At the DFT-r2SCAN level, CoVO<sub>4</sub> (Cmcm) shows a conventional cell volume of 253.9 Å³, a number of atoms in the cell of 24 and a volume per atom of 10.58 Å³.

According to GFN1-xTB (tight binding), In<sub>4</sub>As<sub>3</sub>Sb (R3m) has a unit cell volume (hexagonal axes) of 712.9 Å³, a number of formula units Z of 3 and a volume per atom of 29.71 Å³.

At the r2SCAN+SOC level, In<sub>4</sub>NAs<sub>3</sub> (P3m1) shows a volume of the unit cell of 200.2 Å³, a number of formula units Z of 1 and a volume per atom of 25.03 Å³.

At the TM level, BaMgPt<sub>2</sub>Al (I-4m2) shows a cell volume of 212.6 Å³ and a number of atoms in the cell of 10.

According to BEEF-vdW, Mg2CdZn2O5 (R-3m) has a unit cell volume (hexagonal axes) of 323.1 Å³ and a number of formula units Z of 3.

At the DFT-HSE06 level, Ti2SnO6 (C2/m) shows a unit cell volume (18 atoms) of 209.2 Å³.

At the DFT-PBEsol level, SrSnSe<sub>2</sub> (Cm) shows a cell volume V of 228.9 Å³ and a number of formula units Z of 2.

At the DFT-r2SCAN level, Li6AsS5At (P1) shows a unit cell volume (Z = 1) of 274.0 Å³ and a volume per atom of 21.08 Å³.